Simulation summary

rutile-type CrO<sub>2</sub> by r2SCANh -> Debye temp. 804 K